First-principles data

Task: estimate the GFN1-xTB (tight binding) result for AlGa<sub>4</sub>N<sub>5</sub> (space group No. 119).
Answer: conventional cell volume 255.9 Å³ and number of formula units Z 2

Task: estimate the DFT-r2SCAN result for La<sub>3</sub>O<sub>6</sub>Sc (space group No. 146).
Answer: unit cell volume (hexagonal axes, Z = 3) 471.0 Å³ and volume per atom 15.70 Å³

Task: estimate the r2SCAN+D3(BJ)-ATM result for LuNO<sub>2</sub>Ti (space group No. 24).
Answer: volume of the conventional unit cell (Z = 4) 223.3 Å³

Q: What does DFT-PBEsol give for ClO<sub>8</sub>Pb<sub>2</sub>Se<sub>2</sub>V (space group No. 4)?
A: The unit cell volume is 435.7 Å³ and the number of formula units Z is 2.

Q: What does r2SCAN+rVV10 give for AuCu<sub>2</sub>NbTe<sub>4</sub> (space group No. 111)?
A: The unit-cell volume is 216.1 Å³ and the number of atoms in the cell is 8.

Q: What does PET-MAD-S 1.6 (machine-learned potential) give for LiZnN (lithium zinc nitride) (space group No. 131)?
A: The unit cell volume is 58.29 Å³ and the number of atoms in the cell is 6.

Q: What does DFT-PBEsol give for MgSiN<sub>2</sub> (magnesium silicon nitride) (space group No. 156)?
A: The volume of the conventional unit cell is 43.47 Å³, the number of formula units Z is 1 and the volume per atom is 10.87 Å³.

Q: What does bond-order (force field) give for zinc-blende CdTe (space group F-43m)?
A: The unit-cell volume (Z = 4) is 272.7 Å³.

Task: estimate the PET-MAD-S 1.6 (machine-learned potential) result for B<sub>3</sub>N<sub>2</sub>P (space group No. 119).
Answer: cell volume 91.01 Å³, number of atoms in the cell 12 and volume per atom 7.584 Å³

Q: What does r2SCAN+rVV10 give for Bi<sub>4</sub>Pb<sub>7</sub>Te<sub>13</sub> (space group No. 2)?
A: The unit cell volume is 853.0 Å³ and the number of atoms in the cell is 24.

Q: What does r2SCAN+rVV10 give for BaSbS2F (space group P21)?
A: The cell volume (Z = 4) is 510.2 Å³.

Task: estimate the DFT-r2SCAN result for MgBe3O4 (space group P-43m).
Answer: unit-cell volume (Z = 1) 63.92 Å³

Task: estimate the rev-vdW-DF2 result for BO<sub>4</sub>V (space group No. 65).
Answer: cell volume V 100.2 Å³, number of atoms in the cell 12 and volume per atom 8.348 Å³

Task: estimate the MACE-MPA-0 (machine-learned potential) result for Au<sub>2</sub>BaO<sub>4</sub>Pb (space group No. 12).
Answer: volume of the unit cell (16 atoms) 321.7 Å³ and volume per atom 20.11 Å³

Q: What does DFT-r2SCAN give for FrCsAgAlCl6 (space group F-43m)?
A: The unit cell volume is 1085 Å³ and the number of atoms in the cell is 40.

Task: estimate the DFT-r2SCAN result for Co<sub>3</sub>Ge<sub>4</sub>RuSr<sub>2</sub> (space group No. 115).
Answer: cell volume V (Z = 1) 182.1 Å³